First-principles data

IrO2 (P42/mnm); DFT-LDA; cell volume 62.55 Å³; number of atoms in the cell 6
AgScO2 (P6_3/mmc); PET-OMAD-S (machine-learned potential); cell volume 108.3 Å³; number of formula units Z 2
huntite-type Fe3LaB4O12; DFT (PBEsol) (remark: not the ground state); cell volume (hexagonal axes) 613.1 Å³; number of formula units Z 3
Y2CF2 (P-3m1); r2SCAN meta-GGA; cell volume 73.50 Å³; number of formula units Z 1
BiAgBaSe3 (P2_1/m); HISS; cell volume 348.7 Å³; number of formula units Z 2
Ni4FeLa (P6/mmm); r2SCAN meta-GGA; cell volume (18 atoms) 259.7 Å³
Mg3S2Se (P3m1); rSCAN; cell volume (Z = 1) 142.0 Å³; volume per atom 23.66 Å³
GaB2P2Sb (P3m1); DFT-LDA; cell volume 96.69 Å³; number of atoms in the cell 6; volume per atom 16.11 Å³
TiZrGe2 (Pmmn); DFT (PBEsol); cell volume 137.7 Å³; number of formula units Z 2
Ir2AgTe4 (P-3m1); r2SCAN+rVV10; cell volume 163.5 Å³; number of atoms in the cell 7
Ag4Pd2Ba (I4/mmm); SOGGA; cell volume 264.8 Å³; number of formula units Z 2; volume per atom 18.91 Å³
A15 GaCr3; vdW-DF3-opt2; cell volume (Z = 2) 94.72 Å³